vdW-DF2 predicts that SnMgSe2 (space group Pmmn) has a cell volume V (8 atoms) of 259.3 Å³.
DFT-r2SCAN gives orthorhombic Ni$_3$Sc$_2$Ge$_4$ (space group Cmce, #64) a cell volume of 528.1 Å³ and a number of formula units Z of 4.
mBEEF predicts that tetragonal SnIr$_6$Hf (space group P4/mmm, #123) has a volume of the unit cell of 118.5 Å³, a number of atoms in the cell of 8 and a volume per atom of 14.81 Å³.
DFT-HSE06 predicts that Cu2SiO4 (space group I-42d) (remark: doubtful) has a volume of the unit cell of 316.2 Å³, a number of atoms in the cell of 28 and a volume per atom of 11.29 Å³.
DFT-PBEsol predicts that tetragonal SnMgLi$_2$Te$_4$ (space group I-4, #82) has a cell volume of 515.6 Å³ and a number of formula units Z of 2.
DFT-r2SCAN predicts that tetragonal Ga$_3$MgLa (space group I-4m2, #119) has a unit-cell volume (10 atoms) of 211.9 Å³.
DFT-r2SCAN predicts that rhombohedral Hf$_3$RbN$_4$ (space group R-3m, #166) has a unit-cell volume (hexagonal axes, Z = 3) of 328.8 Å³ and a volume per atom of 13.70 Å³.
PBEsol+D3(BJ) predicts that cubic MgTe (space group F-43m, #216) has a volume of the conventional unit cell of 262.2 Å³ and a number of atoms in the cell of 8.
SevenNet-l3i5 (machine-learned potential) gives tetragonal PdRhLaSi$_2$ (space group I-4m2, #119) a conventional cell volume (10 atoms) of 180.9 Å³ and a volume per atom of 18.09 Å³.
DFT-PBEsol predicts that rhombohedral Sb (space group R-3m) has a volume of the conventional unit cell (hexagonal axes) of 179.2 Å³, a number of atoms in the cell of 6 and a volume per atom of 29.86 Å³.
PET-MAD-S 1.6 (machine-learned potential) gives Sc4AlN5 (space group R-3m) a unit-cell volume (hexagonal axes) of 319.5 Å³ and a number of atoms in the cell of 30.
DFT-r2SCAN gives orthorhombic Rh$_2$Ni$_5$Ta (space group Pbam, #55) a unit cell volume (Z = 2) of 196.2 Å³.
PET-OMAD-S (machine-learned potential) predicts that L21 SnTiRu$_2$ has a unit-cell volume of 240.3 Å³ and a number of formula units Z of 4.
DFT-r2SCAN predicts that tetragonal ZnHgO$_2$ (space group I-4m2, #119) has a conventional cell volume of 131.0 Å³ and a number of formula units Z of 2.
r²SCAN+U predicts that orthorhombic V$_2$TiBaO$_6$ (space group Cmc2$_1$, #36) has a unit-cell volume of 580.0 Å³ and a number of formula units Z of 4.
DFT-PBEsol predicts that tetragonal Ag$_2$CsP (space group I4$_1$/amd, #141) has a volume of the unit cell (16 atoms) of 570.1 Å³.
r²SCAN+rVV10 predicts that BiIr₂Hf₂Sb (space group No. 115) has a volume of the conventional unit cell of 127.4 Å³ and a number of atoms in the cell of 6.
DFT-PBEsol gives monoclinic Al$_2$SrBa$_2$As$_4$ (space group C2/m, #12) a volume of the unit cell (Z = 2) of 493.0 Å³.
DFT (LDA) gives trigonal CdTlSbCl$_6$ (space group P312, #149) a unit cell volume of 256.6 Å³ and a number of formula units Z of 1.
DFT-r2SCAN predicts that orthorhombic CoFe$_3$ZrP$_2$ (space group Pmn2$_1$, #31) has a volume of the conventional unit cell (14 atoms) of 176.7 Å³.
HSEsol gives NiCu2Al4 (space group Cmmm) a cell volume V (14 atoms) of 189.3 Å³.
DFT-r2SCAN predicts that orthorhombic Ga$_2$O$_3$ (space group Pbcn, #60) has a unit cell volume (Z = 4) of 187.6 Å³.
DFT-HSE06 gives zinc-blende GaAs a unit cell volume (Z = 4) of 183.5 Å³.
Stillinger-Weber (force field) gives orthorhombic ordered HgS$_{0.5}$Se$_{0.5}$ (space group Pmc2$_1$, #26) a unit cell volume (8 atoms) of 212.6 Å³.